[PET-OMat-S (machine-learned potential)] beta-MoGe2 (I4/mmm), +1.5% uniaxial strain along [100]: ΔE vs. the undeformed cell = 2.586 meV per atom, uniaxial stress (tension positive) = 3.517 GPa
[MS0] monoclinic AgCu8In3 (No. 8), neutral vacancy on the In sublattice (next to 1 Ag, 12 Cu and 3 In), 36 atoms per supercell: electronic DOS in a window of about ±0.4 eV centered on the Fermi energy = 0.354 states/eV per atom
[DFT-r2SCAN] La5Ag (Cm): calculated energy gap = 0.00 eV
[DFT-r2SCAN] orthorhombic La(CN2)F (No. 63): mean net atomic charge of La from Bader analysis = 2.25 e, mean net atomic charge of C from Bader analysis = 1.77 e, mean net atomic charge of N from Bader analysis = -1.60 e, mean net atomic charge of F from Bader analysis = -0.82 e